First-principles data

Compound  Space group  Functional  Result
AgK₂NbO₄  #82  GGA-PBEsol  volume of the conventional unit cell 302.3 Å³; number of atoms in the cell 16
GaInN₃Sc  #156  PET-MAD-S 1.6 (machine-learned potential)  unit cell volume 66.24 Å³; number of formula units Z 1
InS  #225  r²SCAN  unit cell volume (8 atoms) 179.0 Å³
Ga₃Ni₂Pt₃  #193  r²SCAN  volume of the conventional unit cell 217.9 Å³; number of atoms in the cell 16
Mn2C  Pbcn  r²SCAN  unit-cell volume 125.9 Å³; number of atoms in the cell 12
Mg₂Na₂PSb  #8  GGA-PBEsol  cell volume (24 atoms) 668.7 Å³
Co₄Eu₃Si₄  #71  PBE+U  unit-cell volume (Z = 2) 394.9 Å³; volume per atom 17.95 Å³
LiN₄V₃  #58  r²SCAN  unit cell volume (16 atoms) 132.3 Å³
AlMoO₃  #11  r²SCAN+U  conventional cell volume (Z = 2) 119.2 Å³
fcc Ir  -  GGA-PBEsol  volume of the unit cell 56.33 Å³; number of atoms in the cell 4; volume per atom 14.08 Å³
CN₂Nb₂Ta  #187  rVV10  volume of the conventional unit cell (Z = 1) 68.46 Å³
Bi₃SbSe₃  #11  PET-OMAD-S (machine-learned potential)  unit-cell volume 441.9 Å³; number of atoms in the cell 14
Ag₂GeHgTe₄  #121  r²SCAN  unit cell volume (16 atoms) 516.7 Å³
KSSeTl  #46  LDA  cell volume (16 atoms) 410.3 Å³
sinoite (N₂OSi₂)  -  GGA-PBEsol  volume of the unit cell 240.0 Å³; number of atoms in the cell 20
AgAu₂GeSr  #44  PET-OMAD-S (machine-learned potential)  unit cell volume (10 atoms) 214.8 Å³
As₃B₃GaSb  #160  PET-OMat-S (machine-learned potential)  cell volume (hexagonal axes, 24 atoms) 418.6 Å³
2H-NbTe₂  #194  r²SCAN+rVV10  unit-cell volume 164.6 Å³; number of formula units Z 2
La4Pd2Ag5  P2/m  r²SCAN  unit-cell volume (11 atoms) 274.6 Å³; volume per atom 24.96 Å³
GeHg₂P₄Sn  #82  PET-OMat-S (machine-learned potential)  unit cell volume (16 atoms) 396.4 Å³
F₂NaNi  #123  r²SCAN  volume of the conventional unit cell (Z = 1) 47.32 Å³
double perovskite Ba₂InO₆Sb  -  LAK  cell volume V 583.4 Å³; number of atoms in the cell 40
Ge₂SbSe₃  #11  r²SCAN+rVV10  unit cell volume (Z = 2) 310.5 Å³
NiAs-type BeTe  P63/mmc  r²SCAN  cell volume V 77.76 Å³; number of atoms in the cell 4